Computed values

HSE gives CsAgNiCl6 (cesium silver nickel chloride) (P312) a computed bandgap of 1.41 eV.
r²SCAN predicts that the (100) face of CaZnO2 (calcium zinc oxide) (Pna21) (terminated by CaO over Zn) has a specific surface energy of 0.91 J/m^2.